Simulation summary

compound & symmetry & functional & volume of the conventional unit cell [Å³] & number of atoms in the cell & volume per atom [Å³] \\
\hline
orthorhombic Ga3Cu2Mg & Immm & DFT (r2SCAN) & 372.7 & 24 & 15.53 \\